{"formula": "GaTi4Sb", "sg": "P4/mcc, #124", "xc": "r²SCAN", "energy above the convex hull [meV per atom]": 192, "E_coh [eV/atom]": 4.35, "density of states at the Fermi level [per eV per atom]": 0.55, "bare electronic specific heat coefficient γ [mJ/(mol K²)]": 7.80, "density ρ [g/cc]": 5.91, "formation energy with SOC [eV/atom]": -0.334}
{"formula": "ZnCdF5", "sg": "C2/c, #15", "xc": "r²SCAN", "energy above the convex hull [meV per atom]": 60, "E_coh [eV/atom]": 3.12, "density of states at the Fermi level [per eV per atom]": 0.28, "bare electronic specific heat coefficient γ [mJ/(mol K²)]": 4.55, "density ρ [g/cc]": 4.73}
{"formula": "ThCd2Pb", "sg": "P4/mmm", "xc": "r²SCAN", "energy above the convex hull [meV per atom]": 15, "E_coh [eV/atom]": 2.99, "density of states at the Fermi level [per eV per atom]": 0.47, "bare electronic specific heat coefficient γ [mJ/(mol K²)]": 4.48, "density ρ [g/cc]": 10.34, "formation energy with SOC [eV/atom]": -0.281}
{"formula": "Zn2Au4Ag3", "sg": "C2/m, #12", "xc": "r²SCAN", "energy above the convex hull [meV per atom]": 29, "E_coh [eV/atom]": 2.92, "density of states at the Fermi level [per eV per atom]": 0.24, "bare electronic specific heat coefficient γ [mJ/(mol K²)]": 5.04, "density ρ [g/cc]": 13.75, "formation energy with SOC [eV/atom]": -0.122}
{"formula": "Co2CeP2", "sg": "I4/mmm, #139", "xc": "r²SCAN", "energy above the convex hull [meV per atom]": 0.0, "E_coh [eV/atom]": 5.06, "density of states at the Fermi level [per eV per atom]": 0.20, "bare electronic specific heat coefficient γ [mJ/(mol K²)]": 2.35, "density ρ [g/cc]": 7.42}
{"formula": "AlFe2Zr2", "sg": "Cmmm, #65", "xc": "r²SCAN", "energy above the convex hull [meV per atom]": 169, "E_coh [eV/atom]": 5.03, "density of states at the Fermi level [per eV per atom]": 0.55, "bare electronic specific heat coefficient γ [mJ/(mol K²)]": 6.45, "density ρ [g/cc]": 6.23}
{"formula": "Bi2Y6SbTe3", "sg": "C2/m, #12", "xc": "r2SCAN+rVV10", "energy above the convex hull [meV per atom]": 6, "E_coh [eV/atom]": 4.87, "density of states at the Fermi level [per eV per atom]": 0.39, "bare electronic specific heat coefficient γ [mJ/(mol K²)]": 11.0, "density ρ [g/cc]": 6.76, "formation energy with SOC [eV/atom]": -1.407}
{"formula": "Al2ZnSc", "sg": "Ama2, #40", "xc": "r²SCAN", "energy above the convex hull [meV per atom]": 47, "E_coh [eV/atom]": 3.57, "density of states at the Fermi level [per eV per atom]": 0.35, "bare electronic specific heat coefficient γ [mJ/(mol K²)]": 3.24, "density ρ [g/cc]": 4.06}
{"formula": "PaYCs2Se4", "sg": "P2/m, #10", "xc": "r2SCAN+rVV10", "energy above the convex hull [meV per atom]": 16, "E_coh [eV/atom]": 4.73, "density of states at the Fermi level [per eV per atom]": 0.50, "bare electronic specific heat coefficient γ [mJ/(mol K²)]": 9.36, "density ρ [g/cc]": 5.77, "formation energy with SOC [eV/atom]": -1.781}
{"formula": "CrMn2Se3S", "sg": "Cm, #8", "xc": "r²SCAN", "energy above the convex hull [meV per atom]": 41, "E_coh [eV/atom]": 3.80, "density of states at the Fermi level [per eV per atom]": 0.25, "bare electronic specific heat coefficient γ [mJ/(mol K²)]": 4.13, "density ρ [g/cc]": 5.16}
{"formula": "InPtCoHf", "sg": "F-43m, #216", "xc": "r²SCAN", "energy above the convex hull [meV per atom]": 20, "E_coh [eV/atom]": 5.44, "density of states at the Fermi level [per eV per atom]": 0.26, "bare electronic specific heat coefficient γ [mJ/(mol K²)]": 2.48, "density ρ [g/cc]": 13.56, "formation energy with SOC [eV/atom]": -0.644}
{"formula": "Sc5YSe6", "sg": "C2/m, #12", "xc": "r²SCAN", "energy above the convex hull [meV per atom]": 36, "E_coh [eV/atom]": 5.11, "density of states at the Fermi level [per eV per atom]": 0.58, "bare electronic specific heat coefficient γ [mJ/(mol K²)]": 16.3, "density ρ [g/cc]": 5.20}
{"formula": "In5Ba", "sg": "Cmmm, #65", "xc": "r²SCAN", "energy above the convex hull [meV per atom]": 149, "E_coh [eV/atom]": 2.62, "density of states at the Fermi level [per eV per atom]": 0.41, "bare electronic specific heat coefficient γ [mJ/(mol K²)]": 5.82, "density ρ [g/cc]": 6.69}
{"formula": "Ca3AuZn2", "sg": "P4/mmm", "xc": "r²SCAN", "energy above the convex hull [meV per atom]": 60, "E_coh [eV/atom]": 2.52, "density of states at the Fermi level [per eV per atom]": 0.64, "bare electronic specific heat coefficient γ [mJ/(mol K²)]": 9.06, "density ρ [g/cc]": 5.16, "formation energy with SOC [eV/atom]": -0.426}
{"formula": "Rh7La3P4", "sg": "C2/m, #12", "xc": "r²SCAN", "energy above the convex hull [meV per atom]": 102, "E_coh [eV/atom]": 5.59, "density of states at the Fermi level [per eV per atom]": 0.64, "bare electronic specific heat coefficient γ [mJ/(mol K²)]": 21.3, "density ρ [g/cc]": 8.75}
{"formula": "GaCuTi", "sg": "Immm, #71", "xc": "r²SCAN", "energy above the convex hull [meV per atom]": 37, "E_coh [eV/atom]": 4.15, "density of states at the Fermi level [per eV per atom]": 0.56, "bare electronic specific heat coefficient γ [mJ/(mol K²)]": 3.99, "density ρ [g/cc]": 6.97}
{"formula": "Mn2PdAl3", "sg": "P4/mmm", "xc": "r²SCAN", "energy above the convex hull [meV per atom]": 26, "E_coh [eV/atom]": 4.05, "density of states at the Fermi level [per eV per atom]": 0.40, "bare electronic specific heat coefficient γ [mJ/(mol K²)]": 5.70, "density ρ [g/cc]": 5.89}
{"formula": "CuPd12Cr3", "sg": "P4/mmm, #123", "xc": "r²SCAN", "energy above the convex hull [meV per atom]": 4, "E_coh [eV/atom]": 4.11, "density of states at the Fermi level [per eV per atom]": 1.35, "bare electronic specific heat coefficient γ [mJ/(mol K²)]": 50.7, "density ρ [g/cc]": 10.64}
{"formula": "AuRh5Mg6", "sg": "Cmmm, #65", "xc": "r²SCAN", "energy above the convex hull [meV per atom]": 0.0, "E_coh [eV/atom]": 3.93, "density of states at the Fermi level [per eV per atom]": 0.40, "bare electronic specific heat coefficient γ [mJ/(mol K²)]": 11.4, "density ρ [g/cc]": 7.88, "formation energy with SOC [eV/atom]": -0.522}
{"formula": "Al7Pd2Zr3", "sg": "R-3m, #166", "xc": "r²SCAN", "energy above the convex hull [meV per atom]": 16, "E_coh [eV/atom]": 4.93, "density of states at the Fermi level [per eV per atom]": 0.27, "bare electronic specific heat coefficient γ [mJ/(mol K²)]": 7.7, "density ρ [g/cc]": 5.53}
{"formula": "MgZrNiIr", "sg": "F-43m", "xc": "r²SCAN", "energy above the convex hull [meV per atom]": 26, "E_coh [eV/atom]": 5.38, "density of states at the Fermi level [per eV per atom]": 0.59, "bare electronic specific heat coefficient γ [mJ/(mol K²)]": 5.56, "density ρ [g/cc]": 9.65, "formation energy with SOC [eV/atom]": -0.575}
{"formula": "IrMoVSi", "sg": "F-43m, #216", "xc": "r²SCAN", "energy above the convex hull [meV per atom]": 96, "E_coh [eV/atom]": 6.04, "density of states at the Fermi level [per eV per atom]": 0.24, "bare electronic specific heat coefficient γ [mJ/(mol K²)]": 2.28, "density ρ [g/cc]": 11.3, "formation energy with SOC [eV/atom]": -0.509}
{"formula": "Fe12YB6", "sg": "R-3m, #166", "xc": "r²SCAN", "energy above the convex hull [meV per atom]": 73, "E_coh [eV/atom]": 5.31, "density of states at the Fermi level [per eV per atom]": 0.56, "bare electronic specific heat coefficient γ [mJ/(mol K²)]": 25.1, "density ρ [g/cc]": 6.90}
{"formula": "MnCu2Tl3Br9", "sg": "P-3m1, #164", "xc": "r2SCAN+U+rVV10", "energy above the convex hull [meV per atom]": 39, "density of states at the Fermi level [per eV per atom]": 0.17, "bare electronic specific heat coefficient γ [mJ/(mol K²)]": 6.1, "density ρ [g/cc]": 6.24, "formation energy with SOC [eV/atom]": -0.731}
{"formula": "ScCuGa", "sg": "P63/mmc", "xc": "r²SCAN", "energy above the convex hull [meV per atom]": 20, "E_coh [eV/atom]": 4.13, "density of states at the Fermi level [per eV per atom]": 0.45, "bare electronic specific heat coefficient γ [mJ/(mol K²)]": 3.21, "density ρ [g/cc]": 6.03}
{"formula": "IrRhSi", "sg": "F-43m, #216", "xc": "r²SCAN", "energy above the convex hull [meV per atom]": 30, "E_coh [eV/atom]": 6.39, "density of states at the Fermi level [per eV per atom]": 0.75, "bare electronic specific heat coefficient γ [mJ/(mol K²)]": 5.31, "density ρ [g/cc]": 12.28, "formation energy with SOC [eV/atom]": -0.628}
{"formula": "NbIr4Al3", "sg": "P4/mmm", "xc": "r²SCAN", "energy above the convex hull [meV per atom]": 0.0, "E_coh [eV/atom]": 6.69, "density of states at the Fermi level [per eV per atom]": 0.22, "bare electronic specific heat coefficient γ [mJ/(mol K²)]": 4.08, "density ρ [g/cc]": 13.97, "formation energy with SOC [eV/atom]": -0.950}
{"formula": "Y4FeAg", "sg": "C2/c", "xc": "r²SCAN", "energy above the convex hull [meV per atom]": 95, "E_coh [eV/atom]": 4.02, "density of states at the Fermi level [per eV per atom]": 0.93, "bare electronic specific heat coefficient γ [mJ/(mol K²)]": 13.14, "density ρ [g/cc]": 5.41}
{"formula": "Sn3Cu2Ca2", "sg": "Cmcm, #63", "xc": "r²SCAN", "energy above the convex hull [meV per atom]": 42, "E_coh [eV/atom]": 3.52, "density of states at the Fermi level [per eV per atom]": 0.35, "bare electronic specific heat coefficient γ [mJ/(mol K²)]": 5.88, "density ρ [g/cc]": 5.79, "formation energy with SOC [eV/atom]": -0.417}
{"formula": "PtYLa2", "sg": "Pnma, #62", "xc": "r²SCAN", "energy above the convex hull [meV per atom]": 35, "E_coh [eV/atom]": 5.11, "density of states at the Fermi level [per eV per atom]": 1.08, "bare electronic specific heat coefficient γ [mJ/(mol K²)]": 10.20, "density ρ [g/cc]": 7.43, "formation energy with SOC [eV/atom]": -0.683}
{"formula": "Ti3Pd2Pt3", "sg": "Immm", "xc": "r²SCAN", "energy above the convex hull [meV per atom]": 30, "E_coh [eV/atom]": 5.78, "density of states at the Fermi level [per eV per atom]": 0.73, "bare electronic specific heat coefficient γ [mJ/(mol K²)]": 13.84, "density ρ [g/cc]": 12.73, "formation energy with SOC [eV/atom]": -0.857}
{"formula": "MoNi2Zn", "sg": "P4/mmm", "xc": "r²SCAN", "energy above the convex hull [meV per atom]": 22, "E_coh [eV/atom]": 4.23, "density of states at the Fermi level [per eV per atom]": 0.70, "bare electronic specific heat coefficient γ [mJ/(mol K²)]": 6.56, "density ρ [g/cc]": 9.47}